Calculated properties

formula, symmetry, case, theory, result
Zn4Mg3Ca2, "Cmce, orthorhombic", -, DFT (r2SCAN), mean atomic volume 21.6 Å³ per atom
Zn4CoMn, "P4/mmm, tetragonal", "ε_[100] = -2%, uniaxial", PET-OMat-S (machine-learned potential), softest optical mode frequency at q = 0 (negative if unstable) 70.19 1/cm